Calculated properties

We ran r2SCAN with HSE06 band edges on Gd on Hf's site in monoclinic HfO2 (P21/c) and found that its number of unpaired electrons outside 4f shells in charge state +1 is 0.00, its number of unpaired electrons outside 4f shells in charge state 0 is 1 and its number of unpaired electrons outside 4f shells in charge state -1 is 0.00.
We ran r2SCAN with HSE06 band edges on a terbium dopant on a barium site (Tb_Ba) in fresnoite (Ba2TiSi2O8) (remark: further charges may be stable) and found that its number of unpaired electrons outside 4f shells in charge state +1 is 0.00 and its number of unpaired electrons outside 4f shells in charge state 0 is 1.
When a zirconium dopant on a thulium site (Zr_Tm) in monoclinic B1 Cl1 O7 Tm4 (P21/c) (site 4e at 0.07 0.62 0.41) is calculated with r2SCAN with HSE06 band edges, the number of unpaired electrons outside 4f shells in charge state +1 is 0.00, the number of unpaired electrons outside 4f shells in charge state 0 is 1, the number of unpaired electrons outside 4f shells in charge state -2 is 1 and the number of unpaired electrons outside 4f shells in charge state -3 is 0.00.
We ran r2SCAN with HSE06 band edges on an arsenic-on-holmium antisite (As_Ho) in xenotime-type HoAsO4 (remark: further charges may be stable) and found that its number of unpaired electrons outside 4f shells in charge state +2 is 0.00, its number of unpaired electrons outside 4f shells in charge state +1 is 1 and its number of unpaired electrons outside 4f shells in charge state 0 is 0.00.